First-principles data

[PET-OMat-S (machine-learned potential)] Cr3Co (Pm-3n): B0 = 223 GPa
[r2SCAN] BaCuZnGe2 (I-4m2): B0 = 66 GPa